Computed values

We ran r2SCAN+U+rVV10 on the potassium thallium manganese chloride K2Tl2MnCl6 in #12 and found that its energy separation to the next valence band of the same spin is 0.20 eV.

We ran r2SCAN + spin-orbit coupling on C14H12Br2O2 in #2 and found that its hole-band spin splitting is 0.00 meV, its k-linear spin-splitting coefficient of the valence band is 0.00 eV Å, its SOC-induced conduction-band spin splitting is 0.00 meV and its conduction-band spin-splitting constant α is 0.00 eV Å.

We ran r2SCAN+rVV10 on the vanadium germanide V5Ge in #131 and found that its volume per atom is 13.2 A^3/atom.

We ran GGA-PBEsol on Hg2SnGeP4 in #82 and found that its volume per atom is 23.5 A^3/atom.

When intermetallic Ba2Ir2Ga5 in #123 is calculated with r²SCAN, the barium 5d density of states at the Fermi energy per eV per barium atom is 1.02, the iridium 5d density of states at the Fermi energy per eV per iridium atom is 0.50, the gallium 4s density of states at the Fermi energy per eV per gallium atom is 0.019 and the gallium 4p density of states at the Fermi energy per eV per gallium atom is 0.33.

We ran r2SCAN+rVV10 on ZrSnSe3Te in P3m1 and found that its formation energy per atom is -0.91 eV/atom.

When HfTiZr2Pt2Si6 in Cm (on the lattice of HfTiZr2Ni2Si6) is calculated with r2SCAN-L, the electronic density of states near the Fermi level (within about 0.4 eV) is 0.574 states/eV per atom.

We ran GGA-PBEsol on neutral interstitial B in palladium boride Pd6B in #15 (supercell of 42 atoms) (remark: doubtful) and found that its electronic density of states near the Fermi level (within about 0.4 eV) is 0.799 states/eV per atom.